formula & space group & method & result \\
\hline
tetragonal Ag2GaAlO4 & I-4 & SevenNet-0 (machine-learned potential) & volume of the unit cell 217.2 Å³; number of atoms in the cell 16 \\
Co3Be4As & R-3m & DFT (r2SCAN) & volume of the unit cell (hexagonal axes) 224.9 Å³; number of atoms in the cell 24 \\
KNa2H3F6 & C2/m & r2SCAN+D4 & unit-cell volume (Z = 2) 312.1 Å³ \\
hexagonal ZrZnSi & P-6m2 & DFT (r2SCAN) & cell volume (Z = 1) 49.74 Å³ \\
C2H9N4O4As & Cc & PET-MAD-S 1.6+D3(BJ) (machine-learned potential) & volume of the unit cell (Z = 4) 726.9 Å³ \\
trigonal Hf2Nb2CN3 & P-3m1 & HSE03 & unit cell volume 89.74 Å³; number of atoms in the cell 8; volume per atom 11.22 Å³ \\
FeCu & P4/mmm & PW91 & volume of the conventional unit cell (2 atoms) 23.94 Å³ \\
monoclinic Rb2YNpSe4 & P2/m & r2SCAN+rVV10 & volume of the unit cell 248.9 Å³; number of formula units Z 1; volume per atom 31.11 Å³ \\
BeAu2GeO4 & I-4 & vdW-DF3-opt2 & cell volume V (16 atoms) 193.7 Å³; volume per atom 12.11 Å³ \\
Tl2Mg3Br8 & C2/m & r2SCAN+rVV10 & volume of the unit cell 813.5 Å³; number of atoms in the cell 26 \\
monoclinic SbGa3N4 & Cm & DFT (PBEsol) & cell volume (16 atoms) 245.0 Å³ \\
Sc2SiSe & R-3m & SCAN+rVV10 & cell volume (hexagonal axes) 245.7 Å³; number of formula units Z 3 \\
CsPaSe3 & R-3m & r2SCAN+rVV10 & unit-cell volume (hexagonal axes) 1605 Å³; number of atoms in the cell 45 \\
tetragonal Ba2CoAgN & P4/mmm & DFT (LDA) & volume of the unit cell (5 atoms) 110.1 Å³ \\
monoclinic K2NaTaNb2O9 & Pm & DFT (PBEsol) & volume of the unit cell 189.3 Å³; number of atoms in the cell 15 \\
Rb2KInI2Br2 & P2/m & PET-OMat-S (machine-learned potential) & cell volume V (Z = 1) 359.4 Å³ \\
rhombohedral BaSn3S4 & R3m & r2SCAN+rVV10 & conventional cell volume (hexagonal axes) 658.1 Å³; number of formula units Z 3 \\
monoclinic Ga5AlAs6 & Pm & DFT (LDA) & cell volume (Z = 1) 266.7 Å³; volume per atom 22.23 Å³ \\
Sn3O & P312 & DFT (PBEsol) & cell volume (Z = 6) 535.4 Å³; volume per atom 22.31 Å³ \\
monoclinic LiVMoO6 & Cm & DFT (r2SCAN) & unit cell volume (Z = 2) 209.3 Å³ \\
KPu2F6 & I4/mmm & DFT (r2SCAN) & volume of the unit cell 302.8 Å³; number of atoms in the cell 18 \\
cubic Zr3TiSe8 & P-43m & DFT (PBEsol) & unit cell volume 272.7 Å³; number of formula units Z 1 \\
orthorhombic Y2Pd2Al & Immm & DFT (r2SCAN) & unit cell volume 208.9 Å³; number of atoms in the cell 10 \\
tetragonal Ba3O2S & I4/mmm & SevenNet-0 (machine-learned potential) & cell volume V (Z = 2) 318.5 Å³ \\